Simulation summary

crystal & symmetry & theory & theoretical minimum direct band gap with spin-orbit coupling [eV] \\
\hline
YCuW2O8 & P2/c & r2SCAN & 1.25 \\